Computed values

compound & space group & method & principal EFG component V$_{zz}$ at the Sr site [×10²¹ V/m²] & asymmetry parameter of the electric field gradient at Sr & absolute value of eQV_zz/h at the strontium nucleus [MHz] & max. NQR freq. (Sr) [MHz] & principal EFG component V$_{zz}$ at the Ru site [×10²¹ V/m²] & asymmetry parameter of the electric field gradient at Ru \\
\hline
NPdRuSr$_2$ & P4/mmm, no. 123 & DFT (r2SCAN) & -8.84 & 0.32 & 65.2 & 10.8 & -22.3 & 0.00 \\